Calculated properties

ordered Mg₀.₅Hg₀.₅SiP₂ [I-4, #82], Hg vacancy defect by r²SCAN with HSE06 band edges (remark: further charges may be stable) → ZPL of the conduction-band-to-defect transition (initial charge state -1) 1.47 eV
CsRbGeF6 [P312] by HSE06 → theoretical bandgap 8.04 eV
silver tetrafluoroaurate (AgAuF₄) [I4/mcm, #140], (001) surface, top layer half a plane of Au, then 2 F, from the bulk band edges by r2SCAN → valence band maximum below the vacuum level 7.45 eV
stannite Cu2HgSnSe4 [I-42m] by r2SCAN → modulus of elasticity in shear 22 GPa, elastic modulus 58 GPa
IrRuLaP₂ [I-4m2, #119] by r2SCAN → absorptive part ε2 of the interband dielectric function averaged from 800 to 2500 nm 18
BaLa₂TeO₈ [P-1, #2] by r2SCAN → number of electrons in occupied 5s states per Te atom 0.7, Te 5s-band center vs. VBM (occupied states) -9.05 eV, number of electrons in occupied 5p states per Te atom 1.2, Te 5p-band center vs. VBM (occupied states) -5.26 eV, number of electrons in occupied 2p states per O atom 4.8, O 2p-band center vs. VBM (occupied states) -2.50 eV
GaN–In₀.₁₂₅Al₀.₈₇₅N heterointerface (substrate: AlN(0001)) by HSE06 + spin-orbit coupling (remark: this method failed a lab check: barrier for holes) → valence-band edge of GaN above that of In₀.₁₂₅Al₀.₈₇₅N 0.542 eV
ZnRh₂Zr₃ [P4/mmm, #123] by r2SCAN → unscreened plasma frequency 4.57 eV, √⟨v_F²⟩ 4.53 ×10⁵ m/s, ρλ 11.2 ×10⁻¹⁶ Ω m², smallest principal plasma frequency 3.35 eV, largest intraband plasma frequency 5.08 eV, product of resistivity and electron mean free path along the most favourable axis 9.22 ×10⁻¹⁶ Ω m²
pyrochlore yttrium dititanate, O 1s, reference: IrO2, in space group 136 by r2SCAN → binding energy relative to the valence band maximum 527.71 eV, core-level shift -2.29 eV, initial-state term of the binding energy shift ΔEB -3.57 eV, screening contribution to the core-level shift 1.28 eV
Zn₂Au₆Cu [C2/m, #12] by r2SCAN → theoretical Eg^SOC 0.00 eV
ordered Sn₀.₅Si₀.₅Se₂ [P-42c, #112] by r²SCAN+rVV10 → Pugh ratio (K/G) 2.19, longitudinal wave speed cL 3.21 km/s, transverse acoustic velocity 1.71 km/s, vm 1.91 km/s, Debye temperature 188 K, minimum lattice thermal conductivity κ_min 0.40 W/m·K
Cu₂Mg₅Ba (121) surface [Immm, #71] by r2SCAN → WF 3.28 eV